Computed values

r²SCAN gives tetragonal BaMg2PtAl (space group No. 123) a colour CIELAB (L*) of 75, a colour CIELAB (a*) of -1, a colour CIELAB (b*) of -1 and a colour CIELAB (C*) of 1.

r²SCAN+rVV10 predicts that orthorhombic ZnSb(010)/monoclinic BiS2(10-1) has a shortest distance across of 2.23 Å.

SevenNet-l3i5 (machine-learned potential) predicts that hexagonal GdCuO2 (space group No. 194) has a shear modulus (Hill average) of 29.51 GPa, a Young's modulus (Hill average) of 81.31 GPa, an elastic constant C11 of 152.0 GPa, an elastic constant C12 of 62.70 GPa, an elastic constant C13 of 87.43 GPa and an elastic constant C33 of 269.5 GPa.

r²SCAN predicts that orthorhombic MgZnS2 (space group No. 31) has an isochoric specific heat at 298 K of 0.576 J/(g K).

HSE gives hexagonal CsScS2 (space group No. 194) (at 1 gigapascals) a change in volume of -1.928 %.

r²SCAN+D4 gives a neutral Ga vacancy (site 6 of 7) in monoclinic Ga7P2As2Sb3 (space group No. 8) (vs. pure elements, 42 atoms/cell) (remark: doubtful) a defect formation energy of 1.97 eV.

PET-OMat-S (machine-learned potential) predicts that rhombohedral Co3PtSi4 (space group No. 146) has an energy of formation of -0.52 eV per atom.

r²SCAN predicts that orthorhombic LaNi4Sn (space group No. 65) has a states at Fermi level with spin-orbit coupling of 0.83 per eV per atom.

TM gives trigonal Hf3Ta2WN6 (space group No. 156) a computed band gap of 0.00 eV.

MACE-MPA-0 (machine-learned potential) predicts that tetragonal HfZrIr2Co2Tl2 (space group No. 115) has a shear modulus (Hill average) of 37.80 GPa, a Young's modulus (Hill average) of 105.3 GPa, an elastic constant C11 of 254.6 GPa, an elastic constant C12 of 79.86 GPa, an elastic constant C13 of 160.5 GPa and an elastic constant C33 of 176.3 GPa.

r²SCAN predicts that tetragonal NiPt2Cu (space group No. 123) (remark: metallic, and in good metals electrons carry most of the heat) has a bulk over shear modulus of 2.79, a longitudinal sound speed of 4.54 km/s, a transverse sound speed of 2.24 km/s, a mean sound speed of 2.51 km/s, a Debye temperature of 315 K and a minimum lattice thermal conductivity of 0.89 W/(m K).

r²SCAN predicts that monoclinic AgHg2PdF8 (space group No. 10) has a nearest neighbours (Pd–F) of 1.97 Å, a nearest neighbours (Hg–F) of 2.26 Å and a nearest neighbours (Ag–F) of 2.31 Å.